{"compound": "monoclinic CaBiO2Cl(110) surface", "space_group": "No. 11", "system": "10.2 Å thick film", "method": "r2SCAN", "surface ionisation energy [eV]": 6.48}
{"compound": "tetragonal La2Zr2O5S2(001) surface", "space_group": "No. 139", "method": "r2SCAN", "surface ionisation energy [eV]": 6.49}
{"compound": "tetragonal Cs2MoOBr5(100) surface", "space_group": "No. 107", "system": "7.5 Å thick film", "method": "HSE06", "surface ionisation energy [eV]": 6.78}
{"compound": "monoclinic NiWO4(010) surface", "space_group": "No. 14", "system": "4.7 Å thick film", "method": "PBEsol", "surface ionisation energy [eV]": 7.02}